Calculated properties

Q: What does DFT (r2SCAN) give for NiRh2Sn6 (P21/c)?
A: The mean Bader basin volume (Ni) is 14.2 Å³, the mean Bader basin volume (Rh) is 20.1 Å³ and the mean Bader basin volume (Sn) is 21.5 Å³.

Q: What does r2SCAN+rVV10 give for C12H34Cl2N4O2P2Pt (No. 2)?
A: The nearest neighbours (H–O) is 0.98 Å, the nearest neighbours (N–H) is 1.02 Å, the nearest neighbours (H–C) is 1.09 Å, the nearest neighbours (N–C) is 1.33 Å, the nearest neighbours (C–P) is 1.81 Å and the nearest neighbours (Pt–C) is 2.02 Å.